Q: What does HSE06 give for rhombohedral BiMg2ZrO6 in R3, rhombohedral?
A: The computed least direct gap is 2.55 eV and the computed band gap with spin-orbit coupling is 1.01 eV.

Task: estimate the r2SCAN+rVV10 result for Fm-3m Ag(110) on Cmcm Al2TiO5(010).
Answer: shortest distance across 2.26 Å and interface dipole -0.52 eV

Q: What does r2SCAN0 give for monoclinic ordered BiAsSe2Te0.25S0.75 in Pm, monoclinic?
A: The computed band gap is 1.19 eV.

Task: estimate the r2SCAN result for orthorhombic La6MgZn5 in Immm, orthorhombic.
Answer: interband ε2 (0.5 eV) 44, interband ε2 (0.75 eV) 27, interband ε2 (1 eV) 32, interband ε2 (1.25 eV) 34, interband ε2 (1.5 eV) 30 and interband ε2 (2 eV) 22

Task: estimate the DD-RSH-CAM result for orthorhombic Ag2PdF3Br in Amm2, orthorhombic.
Answer: computed band gap 3.53 eV

Task: estimate the r2SCAN result for hexagonal Hf7Pt3 in P6_3mc, hexagonal.
Answer: energy of formation -0.73 eV/atom

Task: estimate the PBE0 result for a vacant O site next to O-site F in monoclinic hafnium(IV) oxide.
Answer: transition level above valence band (+3/+2) 3.87 eV, transition level above valence band (+2/+1) 4.15 eV, transition level above valence band (+1/0) 5.40 eV, transition level above valence band (0/-1) 5.77 eV and transition level above valence band (-1/-2) 6.00 eV

Task: estimate the HSE06 result for monoclinic (H3O)Nd(SO4)2 in P2_1/c, monoclinic (remark: 4f levels left out).
Answer: computed least direct gap 7.60 eV

Task: estimate the r2SCAN+rVV10 result for orthorhombic La4Bi2S9 in Pnma, orthorhombic.
Answer: net moment 0.00 μB/atom

Task: estimate the r2SCAN result for hexagonal ScZr11 in P6/mmm, hexagonal.
Answer: interband ε2 (0.5 eV) 111, interband ε2 (0.75 eV) 69, interband ε2 (1 eV) 50, interband ε2 (1.25 eV) 36, interband ε2 (1.5 eV) 27 and interband ε2 (2 eV) 24

Task: estimate the an optimally tuned hybrid (PBE-based, with a spin-orbit correction) result for TlSe-type thallium indium selenide.
Answer: computed excess of the least direct gap over the band gap, by the optimally tuned hybrid 0.00 eV

Q: What does r2SCAN+rVV10 give for tetragonal GaSn2Bi in P4/mmm, tetragonal?
A: The energy of formation is 0.21 eV/atom.